{"formula": "monoclinic AsNbP", "sg": "No. 10", "case": "1 + 1 superlattice", "xc": "HSE06", "calculated band gap [eV]": 0.00}
{"formula": "Ni5Ga3", "sg": "Pbam", "xc": "r2SCAN", "states at the Fermi level [per eV per atom]": 0.53}
{"formula": "MgLaCd", "sg": "Cmcm", "xc": "SCAN", "density of states within about 0.4 eV of the Fermi level [states/eV per atom]": 0.650}
{"formula": "monoclinic B21C2", "sg": "No. 12", "xc": "HSE06", "calculated least direct gap [eV]": 1.82}
{"formula": "triclinic Cu6F11O", "sg": "No. 1", "xc": "r2SCAN", "mean Bader charge (Cu) [e]": 1.45, "mean Bader charge (O) [e]": -0.94, "mean Bader charge (F) [e]": -0.70}
{"formula": "Cd4TeSe3", "sg": "R3m", "xc": "r²SCAN+rVV10 shifted to the HSE06 gap", "calculated onset above band gap [eV]": 0.19, "onset of direct absorption at 10 per μm [eV]": 2.95, "direct absorption at 589 nm [per μm]": 5.3, "efficiency of an ideal solar cell 0.5 μm thick by direct absorption [%]": 24.3}
{"formula": "monoclinic Ba3Bi4Zn2", "sg": "No. 12", "xc": "r²SCAN+rVV10", "electrons per atom (filled shells, Ba 5p)": 6.0, "band centre from the Fermi level (filled shells, Ba 5p) [eV]": -13.84, "electrons per atom (filled shells, Zn 3d)": 10, "band centre from the Fermi level (filled shells, Zn 3d) [eV]": -7.26, "electrons per atom (filled shells, Bi 6s)": 1.8, "band centre from the Fermi level (filled shells, Bi 6s) [eV]": -10.54}
{"formula": "orthorhombic Al5Co", "sg": "No. 51", "xc": "r2SCAN", "permittivity at 633 nm (ε1)": -0.73, "permittivity at 633 nm (ε2)": 32}